When SnTiO2Se (Pmm2, orthorhombic) is calculated with GGA-PBEsol, the cell volume V is 85.82 Å³ and the number of atoms in the cell is 5. When MgAgAs-type LuNiSb is calculated with PET-OMAD-S (machine-learned potential), the cell volume V (12 atoms) is 238.6 Å³. When trigonal Ti2C (R-3m, rhombohedral) is calculated with PET-OMAD-S (machine-learned potential), the cell volume V (hexagonal axes) is 116.4 Å³ and the number of formula units Z is 3. We ran r²SCAN on GaAlBi2 (R3m) and found that its cell volume V (hexagonal axes) is 385.6 Å³, its number of formula units Z is 3 and its volume per atom is 32.13 Å³. We ran GGA-PBEsol on Ga8N3As4Sb (P3m1, trigonal) and found that its cell volume V (Z = 1) is 301.6 Å³. When ZnSnN2 (P-6m2, hexagonal) is calculated with r²SCAN+rVV10, the cell volume V is 58.26 Å³ and the number of formula units Z is 1. When Cd8S2Se3Te3 (Pm) is calculated with GGA-PBEsol, the cell volume V (16 atoms) is 464.7 Å³. We ran PET-OMat-S+D3(BJ) (machine-learned potential) on MgCd2ZnTe4 (P3m1, trigonal) and found that its cell volume V is 260.8 Å³, its number of formula units Z is 1 and its volume per atom is 32.60 Å³. We ran r²SCAN on CeBi2Cu2O4S2 (I4/mmm) and found that its cell volume V is 343.9 Å³, its number of formula units Z is 2 and its volume per atom is 15.63 Å³. When Lu3Tl5 (Cmcm, orthorhombic) is calculated with r²SCAN, the cell volume V (Z = 4) is 816.6 Å³ and the volume per atom is 25.52 Å³. When SrZn3 (Pmmn, orthorhombic) is calculated with r²SCAN, the cell volume V (Z = 2) is 177.8 Å³. When Sr4Ca4Mg3Ag (P1, triclinic) is calculated with GGA-PBEsol, the cell volume V is 450.7 Å³, the number of formula units Z is 1 and the volume per atom is 37.55 Å³. We ran r²SCAN on Rb2PbBr4 (C2/m) (remark: doubtful: it relaxed to a cell whose proportions differ from the given one's by over 8%) and found that its cell volume V (Z = 2) is 524.8 Å³. We ran r²SCAN on KCu2BiCl6 (R-3, rhombohedral) and found that its cell volume V (hexagonal axes) is 867.2 Å³, its number of atoms in the cell is 30 and its volume per atom is 28.91 Å³. We ran r²SCAN on BaCa2F6 (Immm) and found that its cell volume V is 278.3 Å³, its number of atoms in the cell is 18 and its volume per atom is 15.46 Å³. We ran r²SCAN on Ge2Sn4S4TeSe (Cm, monoclinic) and found that its cell volume V (Z = 4) is 1281 Å³. When Bi2Sb2S3Te3 (P2/m, monoclinic) is calculated with r²SCAN+D3(BJ), the cell volume V is 297.8 Å³ and the number of formula units Z is 1. When wurtzite InSb (P63mc, hexagonal) is calculated with PET-MAD-S 1.6 (machine-learned potential), the cell volume V (4 atoms) is 139.8 Å³ and the volume per atom is 34.96 Å³. When PuC (I4/mmm) is calculated with r²SCAN, the cell volume V is 64.08 Å³ and the number of atoms in the cell is 4. When LiO2Cl (P42/ncm) is calculated with r²SCAN+D3(BJ), the cell volume V (16 atoms) is 216.6 Å³. When GeSnSTe (R3m, rhombohedral) is calculated with PET-OMAD-S (machine-learned potential), the cell volume V (hexagonal axes) is 598.6 Å³ and the number of atoms in the cell is 24. We ran PBE+D3(BJ) on NbReSe4 (P-6m2) and found that its cell volume V (6 atoms) is 120.5 Å³. When ZnAlIO6 (P-31c) is calculated with r²SCAN, the cell volume V is 189.5 Å³ and the number of formula units Z is 2. When Ti2PTe2 (R-3m, rhombohedral) is calculated with r²SCAN+rVV10, the cell volume V (hexagonal axes, Z = 3) is 331.8 Å³ and the volume per atom is 22.12 Å³.